Computed values

At the vdW-DF-cx level, Cs2LiAlCl6 in Fm-3m, cubic (+2.25% isotropic strain within the (111) plane) shows a min. optical phonon freq. at Γ (imag. as negative) of 58.48 cm^-1.

At the r2SCAN+rVV10 with HSE06 band edges level, a Te antisite on the Ga site (TeGa) in defect chalcopyrite zinc gallium telluride (Wyckoff 2c, x = 0, y = 0.5, z = 0.25) shows a ZPL (h⁺ capture at q = -1) of 1.03 eV, a d_FC (hole capture, initial charge state -1) of 0.19 eV, an average phonon energy ⟨ħω⟩ for hole trapping at a defect of charge -1 of 15 meV, a lower-bound estimate of the Huang–Rhys parameter S for hole trapping in charge state -1 of 12.7, a classical barrier ΔE_b for non-radiative hole capture in the -1 charge state of 0.91 eV and an emission peak energy for radiative hole capture in charge state -1 of 0.84 eV.